First-principles data

PET-MAD-S 1.6 (machine-learned potential) predicts that AuLaSn in P6<sub>3</sub>mc has a wavenumber of the lowest-lying optical phonon at the Brillouin zone centre (negative if imaginary) of 43.95 1/cm. DFT-PBEsol predicts that LiAgAl2S4 in I-4 (on the lattice of LiAgAl2Se4) has a wavenumber of the lowest-lying optical phonon at the Brillouin zone centre (negative if imaginary) of 56.92 1/cm.